DFT results

| compound | symmetry | theory | result |
|---|---|---|---|
| LaRh5Ge2 | Immm | r2SCAN | unit-cell volume 268.3 Å³; number of atoms in the cell 16; volume per atom 16.77 Å³ |
| CaO6I2 | C2/c | PBEsol | unit-cell volume 543.8 Å³; number of formula units Z 4 |
| hexagonal LaAuSi (lanthanum gold silicide) | P6<sub>3</sub>mc | HSE06 | unit-cell volume (Z = 2) 139.5 Å³ |
| trigonal ordered MoS<sub>0.5</sub>Se<sub>1.5</sub> | P3m1 | PBE+D3(BJ) | unit-cell volume 114.5 Å³; number of atoms in the cell 6 |
| tetragonal BaPd<sub>2</sub>Ge<sub>2</sub> (barium palladium germanide) | I4/mmm | r2SCAN+rVV10 | unit-cell volume 217.3 Å³; number of formula units Z 2 |
| orthorhombic Rh-Al compound Rh<sub>3</sub>Al | Pmmn | PET-MAD-S 1.6 (machine-learned potential) | unit-cell volume (Z = 2) 109.0 Å³ |
| tetragonal Gd-Sn compound GdSn<sub>3</sub> | P4/mmm | r2SCAN | unit-cell volume 103.8 Å³; number of atoms in the cell 4 |
| Li2MgZnAs2 | P-4m2 | PBEsol | unit-cell volume 109.6 Å³; number of formula units Z 1 |
| tetragonal Rh<sub>3</sub>As<sub>2</sub> (rhodium arsenide) | P-4m2 | r2SCAN | unit-cell volume 77.25 Å³; number of atoms in the cell 5; volume per atom 15.45 Å³ |
| rock-salt zirconium monocarbide | Fm-3m | HSE06+D3 | unit-cell volume (8 atoms) 100.2 Å³ |
| rhombohedral Sb<sub>2</sub>Te<sub>3</sub> (antimony tritelluride) | R-3m | PET-MAD-S 1.6+D3(BJ) (machine-learned potential) | unit-cell volume (hexagonal axes) 493.3 Å³; number of formula units Z 3 |
| orthorhombic SrCoO<sub>2</sub> (strontium cobalt oxide) | Pca2<sub>1</sub> | r2SCAN | unit-cell volume 232.6 Å³; number of formula units Z 4 |